First-principles data

According to r2SCAN, Zn2CaAs2 (P-3m1) has a vibrational free energy (50 K) of 27 meV/atom, a vibrational free energy (100 K) of 23 meV/atom, a vibrational free energy (200 K) of 3 meV/atom, a vibrational free energy (298 K) of -29 meV/atom, a vibrational free energy (600 K) of -170 meV/atom and a vibrational free energy (1000 K) of -416 meV/atom.

At the r2SCAN level, Pd2KO3 (R-3m) shows a vibrational free energy (50 K) of 60 meV/atom, a vibrational free energy (100 K) of 58 meV/atom, a vibrational free energy (200 K) of 47 meV/atom, a vibrational free energy (298 K) of 28 meV/atom, a vibrational free energy (600 K) of -67 meV/atom and a vibrational free energy (1000 K) of -249 meV/atom.

According to r2SCAN+rVV10, Mg3BiSb (P21/m) has a vibrational free energy (50 K) of 28 meV/atom, a vibrational free energy (100 K) of 22 meV/atom, a vibrational free energy (200 K) of -1 meV/atom, a vibrational free energy (298 K) of -35 meV/atom, a vibrational free energy (600 K) of -182 meV/atom and a vibrational free energy (1000 K) of -437 meV/atom.

According to r2SCAN, Ti3Ni4Sb4 (I-42m) has a vibrational free energy (50 K) of 36 meV/atom, a vibrational free energy (100 K) of 34 meV/atom, a vibrational free energy (200 K) of 18 meV/atom, a vibrational free energy (298 K) of -7 meV/atom, a vibrational free energy (600 K) of -127 meV/atom and a vibrational free energy (1000 K) of -346 meV/atom.